AsISrZn (space group No. 166)
functional: r2SCAN+rVV10
unsigned quadrupole coupling constant (QCC) of Zn: 2.12 MHz
Zn NQR frequency ν_NQR (highest line): 0.635 MHz
Vzz at the As nucleus: -5.50 ×10²¹ V/m²
As-site field-gradient asymmetry parameter: 0.00
unsigned quadrupole coupling constant (QCC) of As: 41.4 MHz
As NQR frequency ν_NQR (highest line): 20.7 MHz